InBN2 (space group R3m) / GGA-PBE / volume of the unit cell (hexagonal axes, Z = 3): 129.2 Å³ / volume per atom: 10.77 Å³
gallium orthophosphate (space group I-4) / r²SCAN / unit cell volume (Z = 2): 178.4 Å³